Formula & Symmetry & Case & Theory & Remark & Result & expt. \\
\hline
amorphous WO$_3$ & - & point defect P$_{W}$ & HSE06 & this method failed its lab check; a learned potential made the glass & site-to-site spread (1σ) of the (0/-1) transition level above the valence band maximum 0.35 eV & - \\
N$_2$O$_3$Zr$_8$ & C2/m, No. 12 & - & r2SCAN & metallic, and in good metals electrons carry most of the heat & electronic heat conductivity λ$_e$ at 300 K by the Wiedemann–Franz–Lorenz law 6.3 W/(m K); bulk modulus divided by modulus of rigidity 1.77; speed of sound (longitudinal) 6.81 km s⁻¹; speed of sound (transverse waves) 3.87 km s⁻¹; average speed of sound 4.30 km s⁻¹; T$_D$ 521 K; minimum lattice thermal conductivity κ$_{min}$ 1.3 W/(m K) & - \\
Ag$_4$Au$_3$In$_2$ & P$\bar{1}$, No. 2 & - & r2SCAN & - & color coordinate L* 90; CIELAB a* -1; colour coordinate b* 3; CIELAB chroma C* 3 & - \\
AlCu$_4$SiSr$_2$ & P$\bar{3}$m1, No. 164 & - & r2SCAN & - & shortest Cu–Si distance 2.44 Å; shortest Cu–Al distance 2.45 Å; shortest Sr–Cu distance 3.00 Å & - \\
1T-VSe2 & P-3m1 & - & r²SCAN+rVV10 & - & number of 3d electrons per vanadium atom in filled states 3.8; vanadium 3d band centre (filled states only, Fermi level at zero) -2.49 eV; number of 4p electrons per selenium atom in filled states 4.4; selenium 4p band centre (filled states only, Fermi level at zero) -3.26 eV & - \\
AgBr$_2$Cs$_2$F$_2$ & Cmce, No. 64 & - & r²SCAN+rVV10 & - & energy above the hull (EAH) 24 meV per atom; cohesive energy per atom 3.20 eV atom⁻¹; density 4.81 g/cc & - \\
BeCdSe$_2$ & I$\bar{4}$2d, No. 122 & - & PBEsol & - & lowest zone-center optical phonon frequency (negative if imaginary) 58.53 cm-1; one-third of the trace of the high-frequency dielectric tensor 6.975; directionally averaged long-wavelength refractive index 2.641 & - \\
CdF$_6$Pd & R$\bar{3}$, No. 148 & point defect H$_{i}$, defect formation energy minimized over growth conditions & r²SCAN with HSE06 band edges & - & formation energy E$_f$ of the defect with charge +1 for a Fermi level at the top of the valence band -1.54 eV; formation energy E$_f$ of the defect with charge 0 for a Fermi level at the top of the valence band 0.91 eV; formation energy E$_f$ of the defect with charge -1 for a Fermi level at the top of the valence band 4.30 eV & - \\
niobium(II) iodide & I$\bar{4}$m2, No. 119 & - & optB86b-vdW & - & average volume per atom 40 A^3/atom & - \\
N$_7$P$_3$Pm$_2$ & C2/c, No. 15 & - & r2SCAN & - & m$_e$* along b 0.70 m_0; electron effective mass along an axis tilted 5 degrees from [10$\bar{1}$] 1.2 m_0; electron effective mass along an axis tilted 5 degrees from [101] 2.3 m_0 & - \\
Ni/SiGe(001) stack & - & - & r²SCAN with HSE06 band edges & - & Schottky barrier height for electrons 0.76 eV; Schottky barrier height for holes 0.27 eV & - \\
Ag$_2$BaGa$_3$ & P6/mmm, No. 191 & - & SevenNet-l3i5 (machine-learned potential) & - & single-crystal elastic constant C44 10.71 GPa; Poisson's ratio (Hill) 0.435; longitudinal sound velocity v$_l$ (polycrystalline) 2.818 km s⁻¹; polycrystalline shear wave velocity 0.954 km s⁻¹; Debye temperature (elastic) 114.4 K & - \\
P_Si at the C49-TiSi$_2$(131)/Si(111) interface & - & 1.3×10¹⁴ cm⁻² & HSE06 & an idealized interface; the same calculation in r2SCAN failed its lab check & n-type Schottky barrier height 0.67 eV; p-type Schottky barrier height 0.48 eV & - \\
diamond (carbon) & - & point defect V$_{C}$ & DD-RSH-CAM & - & (+/2+) CTL above the VBM 0.55 eV; (+/2+) CTL below the CBM 5.02 eV; (0/+) CTL above the VBM 1.14 eV; (0/+) CTL below the CBM 4.44 eV; (-/0) CTL above the VBM 2.23 eV; (-/0) CTL below the CBM 3.34 eV & - \\
samarium sesquioxide & Ia$\bar{3}$, No. 206 & - & r2SCAN & - & bulk modulus divided by modulus of rigidity 2.46; speed of sound (longitudinal) 5.55 km s⁻¹; speed of sound (transverse waves) 2.85 km s⁻¹; average speed of sound 3.19 km s⁻¹; T$_D$ 375 K; minimum lattice thermal conductivity κ$_{min}$ 0.97 W/(m K) & Sm2O3 (phase not stated): Debye temperature 426 K \\
vanadium antimonate & Pnna, No. 52 & - & r²SCAN+rVV10 & - & magnetic moment per atom 0.0 μ_B/atom & - \\
In$_3$P$_2$Sb & Cmc2$_1$, No. 36 & - & PBEsol & - & Debye temperature (elastic) 245.8 K & - \\
Mg$_2$O$_3$Zn & Cc, No. 9 & - & HSE06 & - & calculated direct band gap 4.16 eV; calculated E$_{gap}$ with SO coupling 4.16 eV & - \\
AsK & Cmcm, No. 63 & - & HSE06+D3 & - & calculated bandgap energy 0.0 eV & - \\
CuSe$_4$Y$_5$ & C2/m, No. 12 & - & HSE06 & - & calculated bandgap energy 0.0 eV & - \\
As$_3$Ca$_2$Cu$_4$Pd & P$\bar{4}$m2, No. 115 & - & r2SCAN & - & formation energy -0.6 eV atom⁻¹ & - \\
C12H20Cl2ORuS & P-1 & - & r²SCAN+rVV10 shifted to the HSE06 gap & - & E$_{onset}$ (direct absorption, α = 1/μm) 3.67 eV; calculated absorption onset relative to the band gap 0.05 eV; E$_{onset}$ (direct absorption, α = 10/μm) 4.97 eV; direct optical absorption coefficient α at λ = 589 nm 0.00 per μm; ideal PCE at 0.5 μm absorber thickness (direct transitions only) 0.6 % & - \\
SrCd2ZnSe4 & I-4 & - & HSE06 & - & calculated bandgap energy 2.1 eV & - \\
Ba2YReO6 & Fm-3m & - & r2SCAN & - & magnetic moment per atom 0.2 μ_B/atom & - \\
Ag$_2$IrLa$_8$ & C2/m, No. 12 & 193Ir Mössbauer spectrum & r2SCAN & - & chemical isomer shift of Ir relative to iridium metal 2.98 mm/s & - \\
Y2MgZrO6 & P21/c & - & r2SCAN & - & G 79.4 GPa; Young modulus 204 GPa; negative ratio of transverse to axial strain 0.28; density 5.30 g/cc; bulk modulus 151 GPa; universal anisotropy factor A$_U$ 0.48 & - \\
PtRh$_2$Sn & P4/mmm, No. 123 & - & r2SCAN & - & interband part of Im ε(ω) at a photon energy of 3 eV 18; interband part of Im ε(ω) at a photon energy of 5 eV 6.8 & - \\
iron orthovanadate-IV & - & - & r²SCAN+U & - & calculated bandgap energy 1.9 eV & FeVO4 (phase I, P-1): band gap 2.1 eV \\
Ba2O(SeO4) & C2/m & gap: HSE06, wavelength: 589, thickness: 500 & r2SCAN & - & calculated Kane energy parameter of the lowest vertical band-to-band transition 0.23 eV & - \\
LiScSe$_4$Zn$_2$ & I$\bar{4}$2m, No. 121 & under 1.5 GPa & PET-OMat-S (machine-learned potential) & - & lowest zone-center optical phonon frequency (negative if imaginary) 63.42 cm-1 & - \\
YAlGeO5 & Pbam & - & r2SCAN & - & average volume per atom 11 A^3/atom & - \\
dodecacalcium hepta-aluminate & I$\bar{4}$, No. 82 & - & r2SCAN & - & conduction-band effective mass 0.55 m_0 & - \\